DFT results

Q: What does r2SCAN+SOC give for holes in the valence band of TmBi₂O₄Br (P4/mmm)?
A: The highest power factor over relaxation time (300 K) is 14 ×10¹⁰ W/(m K² s), the highest power factor over relaxation time (600 K) is 39 ×10¹⁰ W/(m K² s) and the highest power factor over relaxation time (900 K) is 58 ×10¹⁰ W/(m K² s).

Task: estimate the r²SCAN result for SmPtGe₂ (Immm).
Answer: mean interband ε2 from 800 to 2500 nm 23

Task: estimate the vdW-DF2 result for Ti₂Ta₂Ru₃Cu (R3m).
Answer: density of states within about 0.2 eV of the Fermi level 0.699 states/eV per atom

Q: What does r²SCAN give for HfFeAl (Cmcm)?
A: The calculated band gap is 0.00 eV.

Task: estimate the r²SCAN result for NiRh₄Pt₃ (I4/mmm).
Answer: bulk modulus 254 GPa

Q: What does PBEsol+DMFT give for Ba₂CaFeO₆ (110) (Fm3̄m) (film 8.7 angstroms in thickness)?
A: The largest lasting moment of a d shell in the paramagnet is 2.837 μB and the largest instantaneous moment of a d shell is 3.110 μB.

Task: estimate the HSE06 result for N on C's site next to a vacancy of Si in 4H-SiC (P63mc) (remark: N_C–v_Si can rearrange into a lower defect; v_Si can rearrange into a lower defect).
Answer: binding energy (positive if they attract) (N_C(+1) + v_Si(0) → N_C–v_Si(+1)) 0.48 eV, binding energy (positive if they attract) (N_C(+1) + v_Si(-1) → N_C–v_Si(0)) 1.75 eV, binding energy (positive if they attract) (N_C(+1) + v_Si(-2) → N_C–v_Si(-1)) 2.72 eV and binding energy (positive if they attract) (N_C(+1) + v_Si(-3) → N_C–v_Si(-2)) 3.10 eV

Q: What does r2SCAN+rVV10 give for Rb2EuCdBi2 (P-4m2)?
A: The nearest neighbours (Cd–Bi) is 3.18 Å, the nearest neighbours (Eu–Bi) is 3.18 Å and the nearest neighbours (Rb–Bi) is 3.83 Å.